1. ZnHgSTe (R3m): HSEsol calculated smallest direct gap 0.468 eV
2. aluminum nitride (AlN): GW (G0W0@PBEsol) calculated smallest direct gap 5.788 eV [measured: band gap 6.2 eV (2H, direct)]
3. rock-salt SrS (Fm-3m), +1.5% shear strain between [001] and [110]: r2SCANh calculated smallest direct gap 3.906 eV [measured: unstrained SrS (NaCl structure, Fm-3m): smallest direct gap 4.83 eV (2 K, at X)]
4. half-Heusler FeVSb, pressure: 8 GPa: HSE06 hybrid DFT calculated smallest direct gap 2.188 eV
5. zinc-blende SiGe, +1% (001) biaxial strain: GFN1-xTB (tight binding) calculated smallest direct gap 1.834 eV
6. half-Heusler TiNiSn (F-43m), at 7.5 GPa: GW (G0W0@PBE) calculated smallest direct gap 1.721 eV
7. (010)-oriented ZnMg4O5 surface (Immm), 8.4 Å slab: DFT-LDA calculated smallest direct gap 2.704 eV
8. Ga3As2Sb (Imm2): GGA-PBEsol (remark: doubtful: the gap is so narrow that the bands may be crossed or inverted) calculated smallest direct gap 0.067 eV